Formula & Symmetry & Functional & Result \\
\hline
zinc-blende ZnS & - & GGA-PBEsol & unit-cell volume (Z = 4) 153.8 Å³ \\
Pt$_{2}$Pd$_{2}$Mg & No. 71 & HSE & unit-cell volume (Z = 2) 151.8 Å³ \\
CdBiO2Br & P21/m & MACE-MPA-0+D3(BJ) (machine-learned potential) & unit-cell volume (Z = 2) 200.7 Å³; volume per atom 20.07 Å³ \\
PbZnSe2 & P-4m2 & PET-MAD-S 1.6 (machine-learned potential) & unit-cell volume 120.9 Å³; number of atoms in the cell 4; volume per atom 30.22 Å³ \\
BaCuP & P63/mmc & r²SCAN & unit-cell volume (Z = 2) 140.0 Å³ \\
zinc-blende SiSn & - & r²SCAN & unit-cell volume (8 atoms) 217.6 Å³ \\
HfZr8 & P6/mmm & r²SCAN & unit-cell volume (Z = 1) 206.7 Å³ \\
ScNbF$_{7}$ & No. 4 & r²SCAN+rVV10 & unit-cell volume (Z = 2) 227.2 Å³; volume per atom 12.62 Å³ \\
C$_{6}$H$_{14}$Cl$_{2}$N$_{2}$O$_{2}$Pt & No. 7 & r²SCAN+rVV10 & unit-cell volume (Z = 2) 534.1 Å³; volume per atom 9.890 Å³ \\
CuV2O6 & Cmmm & r²SCAN & unit-cell volume (18 atoms) 407.5 Å³; volume per atom 22.64 Å³ \\
BaAg$_{2}$GeSi & No. 107 & GGA-PBEsol & unit-cell volume 215.6 Å³; number of atoms in the cell 10 \\
Hf$_{2}$Fe$_{7}$ & No. 12 & r²SCAN & unit-cell volume (Z = 2) 245.3 Å³; volume per atom 13.63 Å³ \\
NbNi$_{4}$ & No. 87 & HISS & unit-cell volume (10 atoms) 115.4 Å³ \\
Zr$_{3}$NbN$_{4}$ & No. 65 & PET-OMat-S (machine-learned potential) & unit-cell volume (16 atoms) 189.3 Å³ \\
CsCu$_{3}$SSe & No. 156 & DFT-LDA & unit-cell volume (6 atoms) 155.0 Å³; volume per atom 25.84 Å³ \\
MoP & No. 194 & GGA-PBEsol & unit-cell volume 56.62 Å³; number of atoms in the cell 4 \\
LaMn2Ge2N & Cmmm & GGA-PBEsol & unit-cell volume 176.4 Å³; number of atoms in the cell 12 \\
In$_{2}$Ge$_{2}$S$_{7}$ & No. 227 & SOGGA & unit-cell volume 1755 Å³; number of formula units Z 8 \\
Ni$_{3}$Rh$_{2}$Pt$_{3}$ & No. 71 & r²SCAN & unit-cell volume 213.9 Å³; number of atoms in the cell 16 \\
Ni$_{2}$ZnSnPb$_{3}$ & No. 8 & r²SCAN+rVV10 & unit-cell volume 292.6 Å³; number of formula units Z 2 \\
CuIn$_{4}$ScO$_{8}$ & No. 216 & r²SCAN & unit-cell volume 738.9 Å³; number of formula units Z 4 \\
TiW$_{6}$ & No. 69 & GFN1-xTB (tight binding) & unit-cell volume (28 atoms) 466.6 Å³ \\
Lu3IrO & R-3c & GGA-PBEsol & unit-cell volume (hexagonal axes) 546.2 Å³; number of atoms in the cell 30 \\
Pb$_{6}$TiO$_{8}$ & No. 14 & r²SCAN & unit-cell volume 588.0 Å³; number of atoms in the cell 30 \\
CsAu$_{2}$As & No. 141 & r²SCAN & unit-cell volume (Z = 4) 567.4 Å³ \\
CuNbO$_{3}$ & No. 12 & r²SCAN+D3(BJ) & unit-cell volume (40 atoms) 532.0 Å³; volume per atom 13.30 Å³ \\
vacancy-ordered double perovskite Cs2PdBr6 & Fm-3m & r²SCAN & unit-cell volume 1250 Å³; number of formula units Z 4 \\
V$_{8}$O & No. 12 & r²SCAN+rVV10 & unit-cell volume 222.5 Å³; number of formula units Z 2 \\
KNaSe & No. 62 & GGA-PBE & unit-cell volume 346.4 Å³; number of formula units Z 4 \\
FeCoPtNi & No. 47 & PET-OMat-S (machine-learned potential) & unit-cell volume 49.56 Å³; number of formula units Z 1; volume per atom 12.39 Å³ \\
IrSn & No. 166 & r²SCAN & unit-cell volume (hexagonal axes, Z = 3) 107.5 Å³; volume per atom 17.92 Å³ \\
RbLiMoO4 & P63 & r²SCAN & unit-cell volume (Z = 2) 251.2 Å³ \\